Simulation summary

## Ga3 N2 Sb1 in P3m1
PBE results
unit cell volume: 101.8 Å³
number of formula units Z: 1
volume per atom: 16.96 Å³

## P1 Sr2 in R-3m
r²SCAN+D3(BJ) results
unit cell volume (hexagonal axes, 9 atoms): 376.5 Å³

## zinc-blende BP in F-43m
BLYP results
unit cell volume (8 atoms): 97.57 Å³

## Be1 Cr2 S4 in Imma
r²SCAN results
unit cell volume: 915.6 Å³
number of atoms in the cell: 56

## Cr1 Ni4 in I4/m
MEAM (force field) results
unit cell volume: 110.8 Å³
number of atoms in the cell: 10

## LiBiF4 in I41/a
r²SCAN+D3(BJ)-ATM results
unit cell volume: 308.7 Å³
number of atoms in the cell: 24

## Hf1 O6 Pb1 Sr2 in Fm-3m
LDA results
unit cell volume: 566.5 Å³
number of formula units Z: 4

## YNi9Cd2 in P63/mmc
PBE results
unit cell volume (Z = 2): 326.4 Å³

## Hg5SeTe4 in I4/mmm
PET-OMAD-S (machine-learned potential) results
unit cell volume: 526.0 Å³
number of formula units Z: 2

## Al6 Rh1 Si2 in P-62m
r²SCAN results
unit cell volume: 142.0 Å³
number of atoms in the cell: 9

## NdMg5Sb4 in P-3m1
r²SCAN+rVV10 results
unit cell volume: 269.9 Å³
number of atoms in the cell: 10

## Hf1 S2 Se2 Sn1 in P3m1
PBE+D3(BJ) results
unit cell volume: 141.0 Å³
number of atoms in the cell: 6

## Li3Ag2AuAt6 in P31m
PBEsol results
unit cell volume: 427.1 Å³
number of atoms in the cell: 12

## Ge3 Se4 Sn1 in Pm
rev-vdW-DF2 results
unit cell volume: 196.3 Å³
number of formula units Z: 1

## Al1 Ga2 P3 in P3m1
optB88-vdW results
unit cell volume (Z = 2): 255.9 Å³
volume per atom: 21.33 Å³

## Be1 Cu2 S4 Sn1 in I-42m
PBE0-1/3 results
unit cell volume (Z = 2): 294.5 Å³

## Nb2VC3 in P-3m1
PBEsol results
unit cell volume: 61.66 Å³
number of atoms in the cell: 6

## As2 Ba1 Sb1 in C2/m
r²SCAN results
unit cell volume (Z = 4): 497.0 Å³

## Mn5Al3 in I4/mcm
PBEsol results
unit cell volume: 403.2 Å³
number of atoms in the cell: 32

## As2 Bi2 P1 Sc5 in Imm2
PET-OMat-S (machine-learned potential) results
unit cell volume (20 atoms): 458.6 Å³
volume per atom: 22.93 Å³

## Ga2 O4 Pb1 in Ama2
r²SCAN results
unit cell volume (28 atoms): 424.2 Å³

## Mn12 Si5 in R32
PBEsol results
unit cell volume (hexagonal axes, Z = 3): 573.0 Å³
volume per atom: 11.24 Å³

## Ge1 Mn2 Ni3 in P63/mmc
HSE12s results
remark: doubtful
unit cell volume (12 atoms): 177.6 Å³

## Ge2 O6 Ti1 Zr1 in I4mm
SevenNet-l3i5 (machine-learned potential) results
unit cell volume: 289.5 Å³
number of formula units Z: 2

## SnSiO4 in I41/a
revTPSS results
unit cell volume: 234.5 Å³
number of formula units Z: 4

## CsGaS2-mC16
r²SCAN results
unit cell volume (16 atoms): 505.8 Å³
volume per atom: 31.61 Å³

## O4 Sn3 Zn1 in P4mm
PBE+D3(BJ) results
unit cell volume: 136.3 Å³
number of atoms in the cell: 8

## Al1 S6 Sr2 U1 in P21/c
r²SCAN results
unit cell volume (20 atoms): 464.2 Å³

## B1 ScSe
LDA results
unit cell volume (8 atoms): 152.5 Å³

## Cu1 P1 Rb2 in Cmcm
PBEsol results
unit cell volume: 448.8 Å³
number of atoms in the cell: 16

## Al1 Ga1 O3 in R3c
MACE-MPA-0 (machine-learned potential) results
unit cell volume (hexagonal axes, Z = 6): 279.4 Å³

## Ni1 Pd8 Sr3 in R3m
PBEsol results
unit cell volume (hexagonal axes, 36 atoms): 665.3 Å³